First-principles data

At the r²SCAN+DMFT on the frontier bands at 600 K, paramagnetic level, orthorhombic titanium sesquioxide (space group Immm) (bands: r2scan, kelvin: 600) shows a frontier-band DMFT gap in the paramagnetic phase of 0.00 eV and a long-lived μ_loc (DMFT, frontier bands) of 0.30 μB. In the lab, Ti2O3 (corundum, R-3c) shows a band gap of 0.1 eV (approximate, low-temperature insulating phase).